DFT results

formula	space group	method	cell volume (hexagonal axes) [Å³]	number of formula units Z	volume per atom [Å³]
Al1 As2 Ga4 P3	R3m, No. 160	GFN1-xTB (tight binding)	680.1	3	22.67